Simulation summary

ZnCd3O4 [P-43m]; DFT (PBE); unit cell volume 124.6 Å³; number of formula units Z 1
Ti2CaS5 [C2]; MACE-MPA-0 (machine-learned potential); unit cell volume (48 atoms) 1049 Å³
Fe2Mn4GeSi [P-4m2]; DFT (PBEsol) (remark: doubtful); unit cell volume 87.05 Å³; number of atoms in the cell 8; volume per atom 10.88 Å³
ThSc2CsTe2 [P-3m1]; DFT (r2SCAN); unit cell volume (Z = 1) 198.8 Å³
Ti2BaAs2O [P4/mmm]; HISS; unit cell volume (6 atoms) 118.2 Å³
A15 trivanadium silicide; optB86b-vdW; unit cell volume 102.2 Å³; number of atoms in the cell 8; volume per atom 12.77 Å³
Zr2HfSe6 [P-3m1]; rev-vdW-DF2; unit cell volume (9 atoms) 225.5 Å³
Co2Ni13 [C2/m]; PET-OMat-S (machine-learned potential); unit cell volume 323.2 Å³; number of formula units Z 2; volume per atom 10.77 Å³
CaZr2Ir2 [Fmmm]; DFT (r2SCAN); unit cell volume (Z = 4) 448.3 Å³
Al2NiGeO6 [R3]; hybrid DFT (HSE06); unit cell volume (hexagonal axes, 30 atoms) 268.2 Å³
ZrP (zirconium monophosphide) [Fm-3m]; PET-OMAD-S (machine-learned potential); unit cell volume (Z = 4) 143.3 Å³
PbSn2GeTe4 [Cm]; r²SCAN+rVV10; unit cell volume (32 atoms) 1006 Å³
Sn8KRbP6O24 [R3]; LAK; unit cell volume (hexagonal axes) 2118 Å³; number of atoms in the cell 120
antiperovskite SnSr3O; DFT (r2SCAN); unit cell volume 136.8 Å³; number of formula units Z 1
La2Si2O7 [P21/c]; DFT (r2SCAN); unit cell volume (22 atoms) 319.4 Å³
Cu4NH [P-43m]; SevenNet-l3i5 (machine-learned potential); unit cell volume 64.98 Å³; number of formula units Z 1